First-principles data

| Compound | Symmetry | Functional | Result |
|---|---|---|---|
| TaHfW₄Mo₂ | P4̄m2 | PBEsol | min. optical phonon freq. at Γ (imag. as negative) 111.4 cm-1; phonon contribution to the basal-plane electrical resistivity at room temperature 5.062 micro-ohm cm; phonon-limited resistivity along the c axis at room temperature 4.938 micro-ohm cm; λep 0.237; electron MFP at room temperature 16.99 nm |
| RbCdBiI₆ | P312 | PBEsol | min. optical phonon freq. at Γ (imag. as negative) 17.17 cm-1; orientationally averaged electronic relative permittivity εr,∞ 4.469; long-wavelength index of refraction (isotropic average) 2.114; linear birefringence (e-ray index minus o-ray index) -0.299 |
| matlockite-type gadolinium oxychloride | - | HSE06 | min. optical phonon freq. at Γ (imag. as negative) -192.1 cm-1 |
| Mg₂C₃ (magnesium sesquicarbide) | Pnnm | r2SCAN | min. optical phonon freq. at Γ (imag. as negative) 109.5 cm-1; orientationally averaged electronic relative permittivity εr,∞ 5.148; long-wavelength index of refraction (isotropic average) 2.269 |